Computed values

## YPd2AgGa2 in P-3m1
r²SCAN results
visible light transmittance of a 10 nm film: 44 %
hyperbolic bandwidth: 0.00 eV
average interband dielectric loss factor ε″ over the 800–2500 nm band: 28

## C3H6Br2Cu2N6 in P2_1/m, No. 11
r²SCAN+rVV10 results
calculated minimum direct band gap: 2.72 eV

## SnWO4 in Pnna, No. 52
r²SCAN results
theoretical density: 7.36 g/cm³
energy relative to competing phases: 2 meV/atom
cohesion energy: 5.79 eV/atom

## YbPdAl2 in Cmcm
r²SCAN results
mean Bader charge on ytterbium atoms: 1.35 e
mean Bader charge on palladium atoms: -2.95 e
mean Bader charge on aluminum atoms: 0.80 e

## double perovskite Ca2NiOsO6
r²SCAN+U results
absolute local spin moment on Ni including SOC: 1.65 μ_B
absolute local spin moment on Os including SOC: 0.80 μ_B
spin contribution to the total magnetic moment with SOC: 0.10 μB per formula unit

## CaAl2O(BO3)2 in R32, No. 155
r²SCAN results
B0: 101 GPa

## NaBO2 in R-3c, No. 167
r²SCAN results
max. polar LO freq.: 1561 cm^-1

## Au2Zn3Sn2 in P63/mmc, Ga substituting for Au (11-fold site), 1 in 12
GGA-PBEsol results
remark: doubtful
ΔE_sub: 0.91 eV

## CoPt5Zn4 in P4/mmm, No. 123
r²SCAN results
R(450 nm): 54 %
R(550 nm): 58 %
R(633 nm): 61 %
R(650 nm): 61 %

## KNO2 in P2_1/c, No. 14
r²SCAN results
energy separation between the two highest valence bands: 0.00 eV

## Mo3Rh in Fm-3m, No. 225
r²SCAN results
wavenumber of the lowest-lying optical phonon at the Brillouin zone centre (negative if imaginary): -128.1 cm^-1

## Sc3In3Ga2TaO14 in P321, No. 150, non-spin-polarized
r²SCAN results
enthalpy of formation: -2.50 eV/atom

## PrH3 in Imm2
r²SCAN results
remark: 4f levels left out
calculated E_gap: 1.44 eV

## BaNi(SO4)2 in C2/m, No. 12
r²SCAN+U results
hull distance: 16 meV/atom
theoretical density: 3.93 g/cm³

## LiRhSn4 in I4/mcm
r²SCAN results
electric field gradient Vzz at Sn: -7.75 ×10²¹ V/m²
EFG asymmetry parameter η at the Sn site: 0.66

## LaCdIn in P6_3mc, No. 186
GGA-PBEsol results
DOS near EF (about ±0.2 eV): 0.185 states/eV per atom

## La5Si3P in P6_3/mcm, No. 193
r²SCAN results
R(450 nm): 44 %
R(550 nm): 46 %
R(633 nm): 43 %
R(650 nm): 43 %

## V2ReS4Se2 in P3m1, No. 156
SevenNet-0 (machine-learned potential) results
remark: doubtful: it includes the strain energy of another functional's geometry
enthalpy of formation: -0.59 eV/atom

## La3Y3Zn3AlIn2 in Imm2, No. 44
MACE-MPA-0 (machine-learned potential) results
enthalpy of formation: -0.40 eV/atom

## C18H16BrNO4 in P2_1, No. 4
r²SCAN+rVV10 results
volume: 10.0 A^3/atom

## Cd8S3Se5 in P3m1, No. 156
HSE results
calculated max. energy gap near EF: 1.664 eV
calculated occupied-unoccupied gap: 1.664 eV

## Sb2AlP2As in P-3m1, No. 164
r²SCAN results
wavenumber of the lowest-lying optical phonon at the Brillouin zone centre (negative if imaginary): -95.93 cm^-1

## In0.233La0.767Te in Fm-3m, random alloy
r²SCAN+rVV10 results
volume: 34.4 A^3/atom

## gamma-Si3N4 in Fd-3m, No. 227, Cr-for-Si substitution, site 8a: 0.12 0.12 0.12
r²SCAN with HSE06 band edges results
emission FWHM at 300 K for hole capture in charge state -1: 0.63 eV